Computed values

[DFT-PBEsol] Pb2GeSn [P3m1]: lowest optical phonon at the zone centre (negative if imaginary) = 18.10 cm⁻¹
[LC-ωPBE] Al2CuAgSe4 [I-4, #82]: lowest optical phonon at the zone centre (negative if imaginary) = 48.09 cm⁻¹
[DFT-HSE06] BaSrPb [P4/nmm]: lowest optical phonon at the zone centre (negative if imaginary) = 31.95 cm⁻¹
[DFT-r2SCAN] ordered Cd0.5Hg0.5O [R-3m, #166]: lowest optical phonon at the zone centre (negative if imaginary) = 85.05 cm⁻¹
[MACE-MPA-0 (machine-learned potential)] PtIrLa [Imma, #74]: lowest optical phonon at the zone centre (negative if imaginary) = 65.92 cm⁻¹
[DFT-r2SCAN] cesium lithium sulfate (CsLiSO4) [F-43m, #216]: lowest optical phonon at the zone centre (negative if imaginary) = 66.63 cm⁻¹, mean electronic relative permittivity = 2.266, long-wavelength refractive index (mean over directions) = 1.505, birefringence (extraordinary less ordinary index) = 0.000
[DFT-r2SCAN] PtPd2V [P4/mmm, #123], (100)-plane biaxial strain: -2.4%, cell clamped out of plane: lowest optical phonon at the zone centre (negative if imaginary) = 130.4 cm⁻¹
[DFT-PBEsol] Ti4WGa3 [P4/mmm]: lowest optical phonon at the zone centre (negative if imaginary) = 96.91 cm⁻¹
[DFT-r2SCAN] Mo2ZrTiSi2 [I4mm, #107]: lowest optical phonon at the zone centre (negative if imaginary) = 141.4 cm⁻¹
[rev-vdW-DF2] silver aluminum telluride (AgAlTe2) [Pmn21, #31]: lowest optical phonon at the zone centre (negative if imaginary) = 32.37 cm⁻¹
[SevenNet-l3i5 (machine-learned potential)] AgPdSrLa [Amm2, #38]: lowest optical phonon at the zone centre (negative if imaginary) = 66.01 cm⁻¹
[DFT-r2SCAN] ordered Ba0.25Ca0.75O [Cmmm, #65]: lowest optical phonon at the zone centre (negative if imaginary) = 99.72 cm⁻¹
[DFT-r2SCAN] NbScCa2O6 [Fm-3m, #225]: lowest optical phonon at the zone centre (negative if imaginary) = -231.7 cm⁻¹
[DFT-HSE06] La2AgF8 [C2/m]: lowest optical phonon at the zone centre (negative if imaginary) = 51.11 cm⁻¹
[DFT-r2SCAN] Ba2SrCaO4 [P2/m]: lowest optical phonon at the zone centre (negative if imaginary) = 63.15 cm⁻¹, mean electronic relative permittivity = 3.787, long-wavelength refractive index (mean over directions) = 1.946
[DFT-HSE06] HfNbC [R3m]: lowest optical phonon at the zone centre (negative if imaginary) = 160.1 cm⁻¹
[DFT-PBEsol] lithium peroxide (LiO) [P-6m2, #187], under 12 GPa pressure: lowest optical phonon at the zone centre (negative if imaginary) = 266.2 cm⁻¹, lattice thermal conductivity across the c axis at 300 K = 14.27 W/(m K)
[DFT-PBEsol] MgYCu3Ag [R3m]: lowest optical phonon at the zone centre (negative if imaginary) = 94.51 cm⁻¹
[SG4] Hg3PbTe4 [P-43m, #215]: lowest optical phonon at the zone centre (negative if imaginary) = 11.05 cm⁻¹
[DFT-PBEsol] GaZn2Rh6Hf3 [Immm, #71]: lowest optical phonon at the zone centre (negative if imaginary) = 85.58 cm⁻¹
[DFT-r2SCAN] Sn4PtIr [P4/mmm, #123], under biaxial strain of +0.8% in the (001) plane: lowest optical phonon at the zone centre (negative if imaginary) = 84.43 cm⁻¹
[DFT-HSE06] chalcopyrite beryllium silicon nitride [I-42d, #122]: lowest optical phonon at the zone centre (negative if imaginary) = 456.2 cm⁻¹
[DFT-PBEsol] Rb2HfF4Cl2 [C2/m]: lowest optical phonon at the zone centre (negative if imaginary) = 32.70 cm⁻¹, mean electronic relative permittivity = 2.419, long-wavelength refractive index (mean over directions) = 1.555
[DFT-r2SCAN] WGe [P4/nmm, #129]: lowest optical phonon at the zone centre (negative if imaginary) = 142.2 cm⁻¹